Computed values

r2SCAN+rVV10 gives non-crystalline Te0.63As0.37 (remark: a learned potential made the glass; this method failed its lab check; its conductivities tend to be low) an Allen–Feldman thermal conductivity κAF at T = 100 K of 0.122 W/m·K, an Allen–Feldman thermal conductivity κAF at T = 150 K of 0.126 W/m·K, an Allen–Feldman thermal conductivity κAF at T = 200 K of 0.128 W/m·K, an Allen–Feldman thermal conductivity κAF at T = 250 K of 0.128 W/m·K, an Allen–Feldman thermal conductivity κAF at T = 400 K of 0.129 W/m·K and an Allen–Feldman thermal conductivity κAF at T = 500 K of 0.129 W/m·K.

r2SCAN+rVV10 predicts that non-crystalline Ta0.89Al0.06Zr0.05O2.42 (remark: a learned potential made the glass; this method failed its lab check; its conductivities tend to be low) has an Allen–Feldman thermal conductivity κAF at T = 600 K of 0.826 W/m·K.

r2SCAN+rVV10 predicts that non-crystalline hafnium aluminum oxynitride (Al/(Hf+Al) = 0.33, N/(N+O) = 0.14) (remark: a learned potential made the glass; this method failed its lab check; its conductivities tend to be low) has an Allen–Feldman thermal conductivity κAF at T = 600 K of 0.999 W/m·K.

r2SCAN+rVV10 gives amorphous As27Ge19Te40Se14 (remark: a learned potential made the glass; this method failed its lab check; its conductivities tend to be low) an Allen–Feldman thermal conductivity κAF at T = 600 K of 0.133 W/m·K.

r2SCAN+rVV10 gives non-crystalline Al0.47Hf0.36W0.17O1.94 (remark: a learned potential made the glass; this method failed its lab check; its conductivities tend to be low) an Allen–Feldman thermal conductivity κAF at T = 100 K of 0.348 W/m·K, an Allen–Feldman thermal conductivity κAF at T = 150 K of 0.498 W/m·K, an Allen–Feldman thermal conductivity κAF at T = 200 K of 0.613 W/m·K, an Allen–Feldman thermal conductivity κAF at T = 250 K of 0.700 W/m·K, an Allen–Feldman thermal conductivity κAF at T = 400 K of 0.851 W/m·K and an Allen–Feldman thermal conductivity κAF at T = 500 K of 0.901 W/m·K.

r2SCAN+rVV10 gives amorphous Al38Nb11Te51 oxide (remark: a learned potential made the glass; this method failed its lab check; its conductivities tend to be low) an Allen–Feldman thermal conductivity κAF at T = 100 K of 0.324 W/m·K, an Allen–Feldman thermal conductivity κAF at T = 150 K of 0.440 W/m·K, an Allen–Feldman thermal conductivity κAF at T = 200 K of 0.523 W/m·K, an Allen–Feldman thermal conductivity κAF at T = 250 K of 0.583 W/m·K, an Allen–Feldman thermal conductivity κAF at T = 400 K of 0.684 W/m·K and an Allen–Feldman thermal conductivity κAF at T = 500 K of 0.717 W/m·K.

r2SCAN+rVV10 gives non-crystalline Sb0.59S0.29Te0.12 (remark: a learned potential made the glass; this method failed its lab check; its conductivities tend to be low) an Allen–Feldman thermal conductivity κAF at T = 600 K of 0.163 W/m·K.

r2SCAN+rVV10 gives non-crystalline Se0.61As0.25Sb0.14 (remark: a learned potential made the glass; this method failed its lab check; its conductivities tend to be low) an Allen–Feldman thermal conductivity κAF at T = 600 K of 0.152 W/m·K.

r2SCAN+rVV10 predicts that non-crystalline In0.91Hf0.09O1.54 (remark: a learned potential made the glass; this method failed its lab check; its conductivities tend to be low) has an Allen–Feldman thermal conductivity κAF at T = 600 K of 0.925 W/m·K.

r2SCAN+rVV10 gives non-crystalline C-Si (34 at.% Si, balance C, ρ = 2.610 g/cm³) (remark: a learned potential made the glass; this method failed its lab check; its conductivities tend to be low) an Allen–Feldman thermal conductivity κAF at T = 600 K of 1.36 W/m·K.

r2SCAN+rVV10 gives non-crystalline B0.51C0.49 (ρ = 1.772 g/cm³) (remark: a learned potential made the glass; this method failed its lab check; its conductivities tend to be low) an Allen–Feldman thermal conductivity κAF at T = 100 K of 0.397 W/m·K, an Allen–Feldman thermal conductivity κAF at T = 150 K of 0.690 W/m·K, an Allen–Feldman thermal conductivity κAF at T = 200 K of 0.964 W/m·K, an Allen–Feldman thermal conductivity κAF at T = 250 K of 1.20 W/m·K, an Allen–Feldman thermal conductivity κAF at T = 400 K of 1.65 W/m·K and an Allen–Feldman thermal conductivity κAF at T = 500 K of 1.82 W/m·K.

r2SCAN+rVV10 gives amorphous Ga8Te80S12 (remark: a learned potential made the glass; the alloy has partly unmixed; this method failed its lab check; its conductivities tend to be low) an Allen–Feldman thermal conductivity κAF at T = 600 K of 0.139 W/m·K.

r2SCAN+rVV10 gives non-crystalline hafnium yttrium oxynitride (Y/(Hf+Y) = 0.38, N/(N+O) = 0.41) (remark: a learned potential made the glass; this method failed its lab check; its conductivities tend to be low) an Allen–Feldman thermal conductivity κAF at T = 600 K of 0.874 W/m·K.

r2SCAN+rVV10 predicts that amorphous In71Zn29 oxide (remark: a learned potential made the glass; this method failed its lab check; its conductivities tend to be low) has an Allen–Feldman thermal conductivity κAF at T = 600 K of 0.911 W/m·K.

r2SCAN+rVV10 gives non-crystalline Te0.39Ge0.38As0.23 (remark: a learned potential made the glass; this method failed its lab check; its conductivities tend to be low) an Allen–Feldman thermal conductivity κAF at T = 600 K of 0.165 W/m·K.

r2SCAN+rVV10 predicts that non-crystalline Te0.58Ge0.24As0.1Sb0.08 (remark: a learned potential made the glass; this method failed its lab check; its conductivities tend to be low) has an Allen–Feldman thermal conductivity κAF at T = 100 K of 0.130 W/m·K, an Allen–Feldman thermal conductivity κAF at T = 150 K of 0.135 W/m·K, an Allen–Feldman thermal conductivity κAF at T = 200 K of 0.137 W/m·K, an Allen–Feldman thermal conductivity κAF at T = 250 K of 0.138 W/m·K, an Allen–Feldman thermal conductivity κAF at T = 400 K of 0.139 W/m·K and an Allen–Feldman thermal conductivity κAF at T = 500 K of 0.139 W/m·K.